First-principles data

CsMnAmSe3 (Cmcm)
functional: r2SCAN+rVV10
energy above hull: 19 meV/atom
cohesive energy: 4.01 eV/atom
density: 5.91 g/cm³
formation energy with spin-orbit coupling: -1.530 eV/atom

SnGe3Te4 (R3m)
functional: r2SCAN+SOC
remark: The undoped crystal's own electrons and holes change the coefficient by 10 μV/K or more up to 10¹⁸ per cm³ at 300 K, up to 10¹⁹ at 600 K and up to 10¹⁹ at 900 K, and the second set's often at heavier doping and lower temperature too. Those values hang on the gap, and on giving electrons and holes the same relaxation time. r2SCAN usually makes a gap too narrow. HSE06 gives these bands a gap of 0.17 eV
undoped Seebeck coefficient (300 K): 54 μV/K
undoped Seebeck coefficient (600 K): 25 μV/K
undoped Seebeck coefficient (900 K): 40 μV/K

Pb2O3 (P21/c), at 300 K
functional: DFT (r2SCAN)
median free path (heat carriers): 18 nm
median speed (heat carriers): 1.6 km/s
median lifetime (heat carriers): 11 ps

ZrNiZnAl (F-43m)
functional: DFT (r2SCAN)
plasma frequency: 5.07 eV
rms Fermi velocity: 6.43 ×10⁵ m/s
resistivity times mean free path: 12.5 ×10⁻¹⁶ Ω m²

Sc4RhPdGa2 (R-3m)
functional: DFT (r2SCAN)
resistivity times mean free path along worst axis: 12.6 ×10⁻¹⁶ Ω m²

In5Al3As5Sb3 (R3m)
functional: DFT (r2SCAN)
volume: 28.7 Å³/atom

RhPdPtCu (P4mm)
functional: DFT (r2SCAN)
plasma frequency: 6.16 eV
rms Fermi velocity: 5.91 ×10⁵ m/s
resistivity times mean free path: 8.83 ×10⁻¹⁶ Ω m²
lowest plasma frequency: 5.46 eV
highest plasma frequency: 6.48 eV
resistivity times mean free path along best axis: 7.74 ×10⁻¹⁶ Ω m²

Li3Ti4O8 (Pmm2)
functional: DFT (r2SCAN)
formation energy: -2.96 eV/atom